Calculated properties

When VSn2PtS8 (P-3m1) (spins alternating (10-10) planes) is calculated with rev-vdW-DF2, the density of states within about 0.4 eV of the Fermi energy is 0.356 states/eV per atom, the largest local magnetic moment (spin contribution) is 0.965 μB and the ΔE with respect to the FM-initialized state is 82.09 meV per V atom.

When In substituting for Ir in La2RuIr3 (P63/mmc) (16.7% In) is calculated with r2SCAN+SOC, the density of states within about 0.4 eV of the Fermi energy is 0.779 states/eV per atom.

When Mg on the Zn site (MgZn) in rhombohedral BaIrNiZn (No. 160) (substitution level 1/8) is calculated with GGA-PBEsol, the density of states within about 0.4 eV of the Fermi energy is 0.690 states/eV per atom.

When trigonal TaRuVN3 (No. 143) is calculated with MS2, the density of states within about 0.4 eV of the Fermi energy is 0.496 states/eV per atom.

When gamma-Ti3O5 (No. 15) (strained +4.5% in shear between [010] and [100]) is calculated with GFN1-xTB (tight binding) (remark: doubtful: the average over energy may be far from the value at the Fermi level itself, and can even change the other way), the density of states within about 0.4 eV of the Fermi energy is 1.369 states/eV per atom.

We ran r²SCAN on a neutral missing Zr atom (VZr) in monoclinic ZrNbNiP (No. 11) (32 atoms per supercell) and found that its density of states within about 0.4 eV of the Fermi energy is 0.720 states/eV per atom.

When rock-salt ScSe (No. 225) is calculated with MS-PBEl, the density of states within about 0.4 eV of the Fermi energy is 0.609 states/eV per atom.

We ran r2SCAN+rVV10 on monoclinic Ti2MoZr6N3 (No. 12) and found that its density of states within about 0.4 eV of the Fermi energy is 0.700 states/eV per atom.